DFT results

C49 ZrSi2
functional: DFT-PBEsol
spectral reflectance at 589 nm: 53.68 %
n at 589 nm: 4.466
absorption index k at 589 nm: 2.947
n at 193 nm: 1.538
absorption index k at 193 nm: 3.040
measured: refractive index = 3.544

TaNbPd (P4/mbm), superlattice with a 1 + 1 repeat
functional: DFT-r2SCAN
spectral reflectance at 589 nm: 61.85 %
n at 589 nm: 3.140
n at 193 nm: 1.327
absorption index k at 193 nm: 2.232

SnSe2 (Pbcn)
functional: DFT-r2SCAN
spectral reflectance at 589 nm: 37.12 %
n at 193 nm: 0.936
absorption index k at 193 nm: 1.905
measured: SnSe2 (P-3m1): refractive index = 2.88 (along c)

CsCd4N2As (P4/mmm)
functional: optPBE-vdW
spectral reflectance at 589 nm: 36.28 %
n at 589 nm: 3.371
absorption index k at 589 nm: 1.434
n at 193 nm: 1.106
absorption index k at 193 nm: 1.645